DFT results

| formula | space group | system | theory | remark | result |
|---|---|---|---|---|---|
| CTe₂ | R3̄c | - | rVV10 | - | volume 33.4 Å³ per atom |
| YMg4Ni2 | P42/mnm | - | r2SCAN meta-GGA | - | field gradient Vzz (Y) -4.00 ×10²¹ V/m²; field gradient's asymmetry (Y) 0.28; field gradient Vzz (Mg) 1.14 ×10²¹ V/m²; field gradient's asymmetry (Mg) 0.18; quadrupole coupling size (Mg) 5.51 MHz; highest NQR line (Mg) 1.64 MHz |
| cubic Co₂MnGa(110)/tetragonal BaTiO₃(110) | - | - | r2SCAN+rVV10 | - | shortest distance across 1.89 Å; interface dipole 1.12 eV |
| LiAgBi2S4 | P2/m | - | r2SCAN shifted to the HSE06 gap | - | refractive index at 589 nm (perpendicular to the bc plane) 3.97; refractive index at 589 nm (along b) 4.35; refractive index at 589 nm (along c) 4.35 |
| oldhamite (CaS) | - | - | r2SCAN meta-GGA | - | Frohlich coupling (hole) 1.9; Frohlich coupling (electron) 1.5 |
| amorphous Zr67Ge5Te28 oxide | - | - | r2SCAN+rVV10 | a learned potential made the glass | density 5.34 g/cm³ |
| HfCuAu | I4mm | - | r2SCAN meta-GGA | - | elastic constant (C11) 175 GPa; elastic constant (C12) 160 GPa; elastic constant (C13) 130 GPa; elastic constant (C33) 258 GPa; elastic constant (C44) 63.7 GPa; elastic constant (C66) 111 GPa |
| Fe₆PdCuAl₈ | R3m | - | r2SCAN meta-GGA | the magnetic order is undecided | largest atomic moment 2.61 μB; magnetisation 0.00 T; size of the spin polarisation at Fermi level 0.00 %; lead of parallel spins over the best other order -26 meV per magnetic atom |
| InZrCl5 | C2/c | - | r2SCAN+rVV10 | - | energy above hull 70 meV/atom; cohesive energy 3.96 eV/atom; density 3.25 g/cm³ |
| K2OsBr6 | Fm-3m | - | DFT-LDA | - | calculated band gap 0.00 eV |
| AgZn₂AlS₄ | I4̄2m | n-type carriers | r2SCAN+SOC | - | highest power factor over relaxation time (300 K) 1.9 ×10¹⁰ W/(m K² s); highest power factor over relaxation time (600 K) 5.2 ×10¹⁰ W/(m K² s); highest power factor over relaxation time (900 K) 9.3 ×10¹⁰ W/(m K² s) |
| cubic RbI(110)/orthorhombic BaI₂(101), fit 3 | - | - | r2SCAN+rVV10 | - | work of separation 0.323 J/m²; shortest distance across 3.48 Å; interface dipole -0.916 eV |
| GaSiO₃ | P3̄1m | p-type transport | HSE06+SOC | - | highest power factor over relaxation time (300 K) 8.7 ×10¹⁰ W/(m K² s); highest power factor over relaxation time (600 K) 28 ×10¹⁰ W/(m K² s); highest power factor over relaxation time (900 K) 49 ×10¹⁰ W/(m K² s) |
| Sc₄Pd₂CuAl | R3̄m | - | r2SCAN meta-GGA | - | calculated band gap 0.00 eV |
| Pd₂Cu₂Au₃ | C2/m | - | r2SCAN meta-GGA | - | colour CIELAB (L*) 81; colour CIELAB (a*) 1; colour CIELAB (b*) 5; colour CIELAB (C*) 5 |
| Ag₂AlBO₄ | I4̄ | - | r2SCAN meta-GGA | - | net moment 0.00 μB per atom |
| Y₄Fe₃B₆ | C2/m | - | r2SCAN meta-GGA | - | vibrational free energy (50 K) 70 meV/atom; vibrational free energy (100 K) 68 meV/atom; vibrational free energy (200 K) 58 meV/atom; vibrational free energy (298 K) 41 meV/atom; vibrational free energy (600 K) -47 meV/atom; vibrational free energy (1000 K) -219 meV/atom |
| Ba₃Al₃P₅ | R3̄c | p-type transport | HSE06 hybrid DFT | - | Seebeck coefficient at 900 K (doping 1e+18 per cm³) 684 μV/K; Seebeck coefficient at 900 K (doping 1e+19 per cm³) 486 μV/K; Seebeck coefficient at 900 K (doping 1e+20 per cm³) 287 μV/K; Seebeck coefficient at 900 K (doping 1e+21 per cm³) 87 μV/K |
| HgNpGeI6 | P312 | - | r2SCAN+rVV10 | - | mean electron mass 18.00 electron masses |
| Ti₂RhPd₅ | Pbam | - | r2SCAN meta-GGA | - | calculated band gap 0.00 eV |
| CuAl₃P₂Se₂ | P4̄m2 | - | HSE06 hybrid DFT | - | calculated least direct gap 1.91 eV; calculated band gap with spin-orbit coupling 1.90 eV |
| Rb3UF8 | I4/mmm | - | r2SCAN+U shifted to the HSE06 gap | - | refractive index at 589 nm (across c) 1.51; refractive index at 589 nm (along c) 1.50 |
| zinc-blende AlSb(110)/trigonal CaMg₂Sb₂(101̄1) | - | - | r2SCAN+rVV10 | - | work of separation 0.390 J/m²; shortest distance across 2.78 Å; interface dipole 1.04 eV |
| C₇H₆S₅ | P1̄ | - | r2SCAN+rVV10 | - | distance to the next valence band 0.01 eV |